First-principles data

| compound | space group | functional | result |
|---|---|---|---|
| GaRhO3 | R-3 | r2SCAN meta-GGA | unit cell volume (hexagonal axes, Z = 6) 305.7 Å³ |
| LiCaPtSn | F-43m | r2SCAN meta-GGA | unit cell volume (Z = 4) 307.4 Å³ |
| alpha-cristobalite SiO2 | - | GGA-PBE | unit cell volume 162.3 Å³; number of formula units Z 4 |
| trigonal LiBiBr6 | P312 | HSEsol | unit cell volume (Z = 1) 262.3 Å³; volume per atom 32.79 Å³ |
| tetragonal Mg2GeO4 | I-42d | rigid-ion Morse (force field) | unit cell volume 346.0 Å³; number of atoms in the cell 28 |
| orthorhombic Cs2GeI2Br2 | Fmm2 | r2SCAN+rVV10 | conventional cell volume 1168 Å³; number of atoms in the cell 28 |
| cubic BaB6 | Pm-3m | GGA-PBEsol | volume of the conventional unit cell (7 atoms) 76.27 Å³; volume per atom 10.90 Å³ |
| monoclinic Mo5Ag3 | C2/m | GGA-PBEsol | cell volume V (16 atoms) 253.1 Å³; volume per atom 15.82 Å³ |
| Ca2VN3 | C2/c | PET-OMat-S+D3(BJ) (machine-learned potential) | unit cell volume (Z = 4) 337.4 Å³ |
| monoclinic ordered Rb2Ge0.5Si0.5Se3 | Cm | r2SCAN+rVV10 | volume of the unit cell 794.6 Å³; number of atoms in the cell 24 |
| YMnFeO4 | Imma | r2SCAN meta-GGA | volume of the unit cell 351.1 Å³; number of formula units Z 4 |
| CuAu-type AgInS2 | - | r2SCAN+rVV10 | volume of the unit cell (4 atoms) 96.72 Å³ |
| NaCl-type SnSe | - | r2SCAN meta-GGA | volume of the conventional unit cell (Z = 4) 217.7 Å³ |
| rhombohedral Ba2AsPS6 | R3 | rev-vdW-DF2 | unit cell volume (hexagonal axes) 796.7 Å³; number of atoms in the cell 30 |
| orthorhombic ZrTi2N4 | Pnma | r2SCAN meta-GGA | conventional cell volume (Z = 4) 296.5 Å³ |
| monoclinic NiAgCu2 | P2/m | SCAN | unit cell volume 49.95 Å³; number of formula units Z 1; volume per atom 12.49 Å³ |
| tetragonal AuInTe2 | P-4m2 | GGA-PBEsol | unit cell volume 130.6 Å³; number of formula units Z 1 |
| tetragonal Au4Ag5 | I4/mmm | GGA-PBEsol | volume of the conventional unit cell 301.7 Å³; number of formula units Z 2 |
| CaZnSeTe | R3m | HSE06 hybrid DFT | cell volume V (hexagonal axes) 384.1 Å³; number of atoms in the cell 12 |
| rhombohedral MgVI4 | R-3m | rVV10 | volume of the conventional unit cell (hexagonal axes, 18 atoms) 603.6 Å³; volume per atom 33.53 Å³ |
| InGa4As5 | R3m | PET-MAD-S 1.6+D3(BJ) (machine-learned potential) | conventional cell volume (hexagonal axes) 706.6 Å³; number of formula units Z 3 |
| monoclinic Pt2Pd2GeSi3 | Pm | GGA-PBEsol | conventional cell volume 120.5 Å³; number of formula units Z 1; volume per atom 15.06 Å³ |
| tetragonal TiRuPtAl | I-4m2 | PET-OMat-S (machine-learned potential) | cell volume 116.9 Å³; number of atoms in the cell 8 |
| tetragonal Sr6CN2S | P4/mmm | GGA-PBE | volume of the conventional unit cell (10 atoms) 254.7 Å³ |
| tetragonal Li5Ti4Ni5Al6 | I-4m2 | GGA-PBE | volume of the conventional unit cell 523.2 Å³; number of atoms in the cell 40; volume per atom 13.08 Å³ |
| Tl2AgCu2F7 | I4/mmm | r2SCAN meta-GGA | conventional cell volume (Z = 2) 355.9 Å³ |
| MoRhIr2 | Amm2 | r2SCAN meta-GGA | volume of the conventional unit cell (Z = 4) 228.0 Å³ |
| AgBi4S7 | P-3m1 | r2SCAN+rVV10 | volume of the conventional unit cell 294.7 Å³; number of atoms in the cell 12 |
| orthorhombic TaMo | Imma | r2SCAN+SOC | cell volume (Z = 4) 133.5 Å³; volume per atom 16.68 Å³ |
| orthorhombic ordered Si0.5Ge0.5O2 | C222_1 | GGA-PBEsol | volume of the unit cell 350.0 Å³; number of atoms in the cell 24 |
| orthorhombic ordered Ba1.5Sr0.5SnO4 | Amm2 | GGA-PBEsol | volume of the conventional unit cell 444.5 Å³; number of atoms in the cell 28; volume per atom 15.87 Å³ |
| tetragonal KAgC2 | P4/mmm | OFR2 | conventional cell volume 92.81 Å³; number of atoms in the cell 4 |